We ran r2SCAN+rVV10 on rhombohedral LiTaO3(11-20) with a cubic Cu(111) overlayer and found that its shortest distance across is 1.95 Å and its interface dipole is 0.79 eV.
We ran r2SCAN+rVV10 on tetragonal AlInAs2(001) [zincblende (100)] with a cubic AlP(100) overlayer and found that its shortest distance across is 2.42 Å.
When tetragonal Zr3GeO8(001) with a tetragonal Mo5Ge3(100) overlayer is calculated with r2SCAN+rVV10, the shortest distance across is 2.04 Å and the interface dipole is -0.27 eV.
We ran r2SCAN+rVV10 on P213 RhSi(110) on F-43m ZnS(110) and found that its shortest distance across is 2.11 Å and its interface dipole is 0.249 eV.